Calculated properties

When CrPoBr (P3m1, No. 156) is calculated with r2SCAN+rVV10, the volume of the conventional unit cell is 83.49 Å³ and the number of atoms in the cell is 3.
We ran HSEsol on Ti₄CoNiAl₅ (Pm, No. 6) and found that its volume of the conventional unit cell is 163.8 Å³, its number of atoms in the cell is 11 and its volume per atom is 14.89 Å³.
When Rb₄AgU₃S₈ (R3̄m, No. 166) is calculated with r2SCAN+rVV10, the volume of the conventional unit cell (hexagonal axes) is 1317 Å³ and the number of formula units Z is 3.
We ran DFT (r2SCAN) on CaScBO₄ (Pnma, No. 62) and found that its volume of the conventional unit cell is 318.4 Å³ and its number of formula units Z is 4.
When Dy₂CoIrO₆ (P2₁/c, No. 14) is calculated with DFT (r2SCAN), the volume of the conventional unit cell (Z = 2) is 217.2 Å³ and the volume per atom is 10.86 Å³.
We ran DFT (r2SCAN) on Zr₃In (I4/mmm, No. 139) and found that its volume of the conventional unit cell is 180.2 Å³ and its number of atoms in the cell is 8.
When PbCdSSe (P3m1) is calculated with DFT-PBEsol, the volume of the conventional unit cell (Z = 3) is 379.8 Å³ and the volume per atom is 31.65 Å³.
We ran hybrid DFT (HSE06) on SrZn₂Sb₂ (P3̄m1, No. 164) and found that its volume of the conventional unit cell (Z = 1) is 137.3 Å³.
When CaYSi₄ (I4̄m2, No. 119) is calculated with DFT (r2SCAN), the volume of the conventional unit cell is 239.9 Å³ and the number of formula units Z is 2.
We ran DFT (r2SCAN) on YPt2GaGe (P4/nmm) and found that its volume of the conventional unit cell is 183.5 Å³ and its number of atoms in the cell is 10.
When Ba₃Zn₃Ga₂ (Cmcm, No. 63) is calculated with DFT (r2SCAN), the volume of the conventional unit cell (Z = 4) is 930.2 Å³.
When Cr₃Fe₂Ir₄ (Immm, No. 71) is calculated with r2SCAN+rVV10 (remark: not the ground state; doubtful), the volume of the conventional unit cell is 238.3 Å³ and the number of formula units Z is 2.